[r2SCAN+U] orthorhombic CaMoO3: E_f(V_O) at the surface = 3.91 eV